A substitutional Cl impurity at the O site (Cl_O) in AgVO3·H2O [Pnma] (Wyckoff 4c, x = 0.2, y = 0.25, z = 0.23, in the chemical potential limit that most favors the defect) was studied in r2SCAN+rVV10 with HSE06 band edges (remark: further charges may be stable), where its energy of defect formation with the Fermi level at the gap centre equals 1.05 eV.
Within r2SCAN with HSE06 band edges, Si on the Sc site (Si_Sc) in thortveitite (O7Sc2Si2) [C2/m] (at the allowed chemical potentials that minimize its formation energy) (remark: further charges may be stable) is found to have an energy of defect formation with the Fermi level at the gap centre of 1.37 eV.
Within r2SCAN with HSE06 band edges, a substitutional N impurity at the Se site (N_Se) in CuGaSSe [I212121] (at the allowed chemical potentials that minimize its formation energy) is found to have an energy of defect formation with the Fermi level at the gap centre of 1.80 eV.
Within r2SCAN with HSE06 band edges, a substitutional O impurity at the P site (O_P) in Ca5P8 (calcium phosphide) [C2/m] (most favourable growth environment for this defect, position 4i, (x, y, z) = (0.28, 0, 0.74)) is found to have an energy of defect formation with the Fermi level at the gap centre of 1.19 eV.
Within r2SCAN with HSE06 band edges, a missing Sr atom (V_Sr) in Sr2TaN3 (strontium tantalum nitride) [C2/c] (Wyckoff site 8f, x = 0.24, y = 0.2, z = 0.86, optimal growth conditions for forming this defect) (remark: further charges may be stable) is found to have an energy of defect formation with the Fermi level at the gap centre of 2.29 eV.
Within r2SCAN+rVV10 with HSE06 band edges, a missing Be atom (V_Be) in Cd3BeTe4 (cadmium beryllium telluride) [I-42m] (at the allowed chemical potentials that minimize its formation energy) is found to have an energy of defect formation with the Fermi level at the gap centre of 0.54 eV.
A substitutional P impurity at the Si site (P_Si) in In2Li2Se6Si [Cc] (at the allowed chemical potentials that minimize its formation energy) was studied in r2SCAN+rVV10 with HSE06 band edges (remark: further charges may be stable), where its energy of defect formation with the Fermi level at the gap centre equals 0.41 eV.
A missing Br atom (V_Br) in As3BrHg2 [C2/c] (at the allowed chemical potentials that minimize its formation energy) was studied in r2SCAN+rVV10 with HSE06 band edges, where its energy of defect formation with the Fermi level at the gap centre equals 0.36 eV.
Within r2SCAN with HSE06 band edges, a substitutional Pm impurity at the Tm site (Pm_Tm) in TmAgSe2 (thulium silver selenide) [P212121] (at the allowed chemical potentials that minimize its formation energy) is found to have an energy of defect formation with the Fermi level at the gap centre of 0.08 eV.
Within r2SCAN+rVV10 with HSE06 band edges, a missing Mg atom (V_Mg) in MgCdSe2 (magnesium cadmium selenide) [P3m1] (at the allowed chemical potentials that minimize its formation energy) is found to have an energy of defect formation with the Fermi level at the gap centre of 1.74 eV.
The Mg self-interstitial (Mg_i) in MgMoO4·H2O [P-1] (at the allowed chemical potentials that minimize its formation energy) was studied in r2SCAN with HSE06 band edges (remark: further charges may be stable), where its energy of defect formation with the Fermi level at the gap centre equals 1.59 eV.
Within r2SCAN+rVV10 with HSE06 band edges, a substitutional As impurity at the Ge site (As_Ge) in Ge2SSe [Pmc21] (2b lattice site, (x, y, z) = (0.5, 0.36, 0.25), growth limit where this defect forms most easily) (remark: further charges may be stable) is found to have an energy of defect formation with the Fermi level at the gap centre of 1.04 eV.
Ti on Ta's site in CsTaB2O6 [Pmn21] (in the growth that favours it most) was studied in r2SCAN with HSE06 band edges (remark: further charges may be stable), where its energy of defect formation with the Fermi level at the gap centre equals 0.65 eV.
S on the Al site (S_Al) in cubic spinel Al2S4Zn (at the allowed chemical potentials that minimize its formation energy) was studied in r2SCAN with HSE06 band edges, where its energy of defect formation with the Fermi level at the gap centre equals 2.53 eV.
The Cu self-interstitial (Cu_i) in CuN2P [I-42d] (μi fixed by the host's decomposition phases) was studied in r2SCAN with HSE06 band edges (remark: further charges may be stable), where its energy of defect formation with the Fermi level at the gap centre equals 4.51 eV.
Mg on the Ca site (Mg_Ca) in double perovskite Ca2MgO6W (at the allowed chemical potentials that minimize its formation energy) was studied in r2SCAN with HSE06 band edges (remark: further charges may be stable), where its energy of defect formation with the Fermi level at the gap centre equals 0.85 eV.